Simulation summary

We ran r2SCAN+rVV10 on In2BaSb2 (P63/mmc) and found that its cell volume is 353.2 Å³ and its number of atoms in the cell is 10.

When trititanium aluminide (Ti3Al) (Pmmn) is calculated with DFT-PBEsol, the unit cell volume (Z = 2) is 129.4 Å³ and the volume per atom is 16.17 Å³.

We ran DFT-r2SCAN on Tb4Ir7Ge6 (Im-3m) and found that its unit cell volume is 586.2 Å³, its number of atoms in the cell is 34 and its volume per atom is 17.24 Å³.

We ran r2SCAN+D3(BJ) on hexagonal ZIS (P63mc) and found that its volume of the conventional unit cell is 317.6 Å³, its number of atoms in the cell is 14 and its volume per atom is 22.68 Å³.

When CrCd2O4 (Fd-3m) is calculated with r2SCAN+U, the cell volume (Z = 8) is 706.7 Å³.

We ran DFT-HSE06 on Sn4MgSe5 (C2/m) and found that its unit-cell volume is 524.9 Å³ and its number of atoms in the cell is 20.

We ran DFT-r2SCAN on CsAuZnTe2 (Cmme) and found that its cell volume V (Z = 4) is 702.7 Å³.

When Cr3RbO8 (C2/m) is calculated with DFT-r2SCAN, the cell volume V is 373.7 Å³ and the number of formula units Z is 2.

We ran PBE+D3(BJ) on 2H-cadmium(II) iodide and found that its cell volume V is 106.3 Å³ and its number of formula units Z is 1.

We ran DFT-r2SCAN on GaCsH3 (P-3m1) and found that its cell volume is 216.8 Å³, its number of formula units Z is 2 and its volume per atom is 21.68 Å³.

When Pt2Pu (Fd-3m) is calculated with MACE-MPA-0 (machine-learned potential), the cell volume V (Z = 8) is 463.4 Å³ and the volume per atom is 19.31 Å³.

We ran PET-OMAD-S (machine-learned potential) on lithium aluminum telluride (LiAlTe2) (I-42d) and found that its unit cell volume (Z = 4) is 470.9 Å³ and its volume per atom is 29.43 Å³.

When Bi2ZnSr (I4/mmm) is calculated with revTPSS, the cell volume V is 457.8 Å³ and the number of formula units Z is 4.

We ran EAM (force field) on FeMoAl (P-3m1) (remark: not the ground state; doubtful: it relaxed to a cell whose proportions differ from the given one's by over 8%) and found that its volume of the unit cell (Z = 2) is 87.52 Å³.

When Na2Cu2F7 (C2/c) is calculated with DFT-r2SCAN, the unit-cell volume is 530.6 Å³, the number of formula units Z is 4 and the volume per atom is 12.06 Å³.

When Ba7Sr8VO32 (P1) is calculated with r2SCAN0, the cell volume (Z = 1) is 743.5 Å³.

When Ta2Ni4Pt (C2/m) is calculated with DFT-r2SCAN, the unit cell volume (14 atoms) is 183.7 Å³ and the volume per atom is 13.12 Å³.

When NiAg2W (Pmmm) is calculated with SOGGA, the unit cell volume (4 atoms) is 58.33 Å³.

When Sr2NiIrGe2 (Ibam) is calculated with r2SCAN+rVV10, the volume of the unit cell is 580.3 Å³ and the number of formula units Z is 4.

When CuPO3 (Pbcm) is calculated with r2SCAN+rVV10, the unit cell volume is 253.0 Å³ and the number of atoms in the cell is 20.

We ran PET-OMat-S (machine-learned potential) on PbFe5 (P4/mmm) and found that its volume of the conventional unit cell (6 atoms) is 85.02 Å³.

We ran vdW-DF-cx on Cd12Ge17B8O58 (P-4) and found that its unit-cell volume is 1057 Å³, its number of atoms in the cell is 95 and its volume per atom is 11.13 Å³.

When CsCl-type MnHg (Pm-3m) is calculated with PET-OMat-S (machine-learned potential), the unit cell volume is 36.97 Å³ and the number of atoms in the cell is 2.

We ran DFT (LDA) on rutile-type tungsten dioxide and found that its cell volume V is 64.50 Å³ and its number of atoms in the cell is 6.